First-principles data

B3 aluminum arsenide, C_As defect, in the growth regime where the defect forms most readily / r2SCAN with HSE06 band edges / midgap formation energy 1.14 eV